Computed values

With r2SCAN, we obtain for scandium arsenate (ScAsO4) (I4_1/a, tetragonal) a volume of the unit cell of 247.7 Å³ and a number of formula units Z of 4.
With r2SCAN, we obtain for Ca2YS3 (P-3m1, trigonal) a unit cell volume (6 atoms) of 133.3 Å³ and a volume per atom of 22.22 Å³.
Calculations on BeCd3Se2Te2 (C2, monoclinic) with SevenNet-0 (machine-learned potential) yield a conventional cell volume of 464.8 Å³, a number of atoms in the cell of 16 and a volume per atom of 29.05 Å³.
Calculations on HfZr3Si4Se4 (I4mm, tetragonal) with PBEsol yield a unit-cell volume of 431.1 Å³ and a number of formula units Z of 2.
With r2SCAN, we obtain for Y8P3NSe4 (R-3m, rhombohedral) a cell volume (hexagonal axes) of 1073 Å³ and a number of atoms in the cell of 48.
With r2SCAN, we obtain for NiPt6Ga (P4/mmm, tetragonal) a unit cell volume of 117.4 Å³, a number of atoms in the cell of 8 and a volume per atom of 14.68 Å³.
With r2SCAN, we obtain for Mg3Ag2In3 (R32) a conventional cell volume (hexagonal axes, Z = 3) of 509.3 Å³.
With r2SCAN, we obtain for MoNiSi (Cmcm) a volume of the unit cell (Z = 8) of 291.4 Å³.
Calculations on BaPdPbSi2 (I4mm, tetragonal) with r2SCAN yield a conventional cell volume (Z = 2) of 234.1 Å³ and a volume per atom of 23.41 Å³.
With HSE06, we obtain for Co4GaAl2Sn (Pmmm) (remark: doubtful) a volume of the unit cell (8 atoms) of 100.8 Å³.
Calculations on Al3GaTe2Se2 (P3m1) with LDA yield a cell volume V of 212.2 Å³, a number of formula units Z of 1 and a volume per atom of 26.52 Å³.
With r2SCAN, we obtain for CaAg5Al7 (Imm2, orthorhombic) a unit cell volume (Z = 2) of 460.2 Å³.
With LDA, we obtain for K3NaH4 (Pm-3m, cubic) a unit cell volume of 150.4 Å³, a number of formula units Z of 1 and a volume per atom of 18.80 Å³.
With PBEsol, we obtain for LaZr2Ir2 (I4/mmm, tetragonal) a unit cell volume of 222.2 Å³, a number of atoms in the cell of 10 and a volume per atom of 22.22 Å³.
Calculations on InGa5Te6 (Cm, monoclinic) with LDA yield a conventional cell volume of 722.5 Å³, a number of formula units Z of 2 and a volume per atom of 30.11 Å³.
With r2SCAN, we obtain for MgPtSi (Pnma) a conventional cell volume of 192.0 Å³ and a number of atoms in the cell of 12.
Calculations on Mg2SeTe (P3m1, trigonal) with r2SCAN yield a cell volume V (4 atoms) of 119.2 Å³.
Calculations on Ir7Ni (Fm-3m, cubic) with PET-OMat-S (machine-learned potential) yield a unit-cell volume of 453.5 Å³ and a number of atoms in the cell of 32.
With r2SCAN+U, we obtain for NaGaUCl6 (P-31c, trigonal) a volume of the conventional unit cell (18 atoms) of 544.7 Å³.
With PET-OMat-S (machine-learned potential), we obtain for MnNiSeTe (P3m1) a cell volume V of 75.15 Å³ and a number of formula units Z of 1.
With r2SCAN, we obtain for Y3MgNi (P21/m) a unit cell volume of 267.9 Å³ and a number of formula units Z of 2.
Calculations on HgGa4As4Se (R3m) with r2SCAN+rVV10 yield a volume of the conventional unit cell (hexagonal axes) of 707.1 Å³, a number of formula units Z of 3 and a volume per atom of 23.57 Å³.
Calculations on eta-AuSn4 (Ccce, orthorhombic) with PBEsol yield a volume of the unit cell of 498.1 Å³ and a number of formula units Z of 4.
With r2SCAN+D3, we obtain for Sb6O13 (Cm, monoclinic) a unit cell volume (Z = 2) of 554.8 Å³.
Calculations on CoPt2 (I4_1/amd, tetragonal) with PBEsol yield a unit cell volume of 329.0 Å³ and a number of atoms in the cell of 24.
Calculations on CdSb2S4 (C2/m, monoclinic) with PET-OMat-S+D3(BJ) (machine-learned potential) yield a cell volume (28 atoms) of 656.8 Å³ and a volume per atom of 23.46 Å³.
With r2SCAN+rVV10, we obtain for KHBOF3 (P2_1, monoclinic) a unit cell volume (14 atoms) of 164.8 Å³ and a volume per atom of 11.77 Å³.
With r2SCAN, we obtain for Ca3TlN (Pm-3m) a cell volume (Z = 1) of 118.8 Å³.
With AM05, we obtain for Mg6AsP2Br3 (R32, rhombohedral) a unit cell volume (hexagonal axes, Z = 3) of 918.2 Å³.
With r2SCAN, we obtain for RbNaMgCl4 (Pnma, orthorhombic) a cell volume of 893.2 Å³, a number of atoms in the cell of 28 and a volume per atom of 31.90 Å³.
With r2SCAN, we obtain for Mg6Rh2Ag (P-3m1, trigonal) a unit cell volume (9 atoms) of 154.7 Å³.
With PBEsol, we obtain for B2 VRu (Pm-3m) a volume of the conventional unit cell (Z = 1) of 26.19 Å³ and a volume per atom of 13.09 Å³.